{"formula": "La₃O₄Br", "sg": "Cmcm", "xc": "DFT (r2SCAN)", "upper limit of the phonon spectrum [cm⁻¹]": 569, "highest Γ-point LO phonon wavenumber [cm⁻¹]": 538, "average phonon frequency ⟨ω⟩ [cm⁻¹]": 235, "equivalent Debye temperature for the first phonon frequency moment [K]": 451, "largest phonon band gap [cm⁻¹]": 17, "energy of zero-point lattice vibrations [meV atom⁻¹]": 43.8}